Calculated properties

V3Fe3C in Fd-3m by r²SCAN (remark: metallic, and in good metals electrons carry most of the heat) -> bulk over shear modulus 1.74, longitudinal sound speed 7.03 km/s, transverse sound speed 4.01 km/s, mean sound speed 4.46 km/s, Debye temperature 589 K, minimum lattice thermal conductivity 1.7 W/(m K)
TaWCr4 in F-43m by r²SCAN (remark: metallic, and in good metals electrons carry most of the heat) -> bulk over shear modulus 3.59, longitudinal sound speed 5.63 km/s, transverse sound speed 2.54 km/s, mean sound speed 2.86 km/s, Debye temperature 360 K, minimum lattice thermal conductivity 1.1 W/(m K)
LaCuPb in P63/mmc by r²SCAN (remark: metallic, and in good metals electrons carry most of the heat) -> bulk over shear modulus 1.66, longitudinal sound speed 3.69 km/s, transverse sound speed 2.14 km/s, mean sound speed 2.37 km/s, Debye temperature 239 K, minimum lattice thermal conductivity 0.51 W/(m K)
Y2Pd3Ge2 in C2/m by r²SCAN (remark: metallic, and in good metals electrons carry most of the heat) -> bulk over shear modulus 2.61, longitudinal sound speed 4.69 km/s, transverse sound speed 2.37 km/s, mean sound speed 2.65 km/s, Debye temperature 297 K, minimum lattice thermal conductivity 0.74 W/(m K)
Zr4Ir in I4/m by r²SCAN (remark: metallic, and in good metals electrons carry most of the heat) -> bulk over shear modulus 2.47, longitudinal sound speed 4.47 km/s, transverse sound speed 2.29 km/s, mean sound speed 2.56 km/s, Debye temperature 277 K, minimum lattice thermal conductivity 0.66 W/(m K)
C21H25NO6 in P1 by r2SCAN+rVV10 -> bulk over shear modulus 2.09, longitudinal sound speed 3.45 km/s, transverse sound speed 1.86 km/s, mean sound speed 2.08 km/s, Debye temperature 298 K, minimum lattice thermal conductivity 0.93 W/(m K)
AcSb5O12 in R-3m by r²SCAN -> bulk over shear modulus 1.50, longitudinal sound speed 5.13 km/s, transverse sound speed 3.05 km/s, mean sound speed 3.37 km/s, Debye temperature 411 K, minimum lattice thermal conductivity 1.0 W/(m K)
Ti8NbMo2 in C2/m by r²SCAN (remark: metallic, and in good metals electrons carry most of the heat) -> bulk over shear modulus 4.22, longitudinal sound speed 5.22 km/s, transverse sound speed 2.21 km/s, mean sound speed 2.50 km/s, Debye temperature 291 K, minimum lattice thermal conductivity 0.82 W/(m K)
KNaZnO2 in C2/c by r²SCAN -> bulk over shear modulus 3.66, longitudinal sound speed 4.88 km/s, transverse sound speed 2.18 km/s, mean sound speed 2.46 km/s, Debye temperature 298 K, minimum lattice thermal conductivity 0.85 W/(m K)
V4Ru5Ge in P4/mmm by r²SCAN (remark: metallic, and in good metals electrons carry most of the heat) -> bulk over shear modulus 2.57, longitudinal sound speed 6.22 km/s, transverse sound speed 3.15 km/s, mean sound speed 3.53 km/s, Debye temperature 442 K, minimum lattice thermal conductivity 1.2 W/(m K)
YMg2In3 in Cmmm by r²SCAN (remark: metallic, and in good metals electrons carry most of the heat) -> bulk over shear modulus 1.52, longitudinal sound speed 4.29 km/s, transverse sound speed 2.54 km/s, mean sound speed 2.81 km/s, Debye temperature 292 K, minimum lattice thermal conductivity 0.63 W/(m K)
K3SmAs2S8 in C2/c by r2SCAN+rVV10 -> bulk over shear modulus 1.80, longitudinal sound speed 3.37 km/s, transverse sound speed 1.91 km/s, mean sound speed 2.12 km/s, Debye temperature 210 K, minimum lattice thermal conductivity 0.44 W/(m K)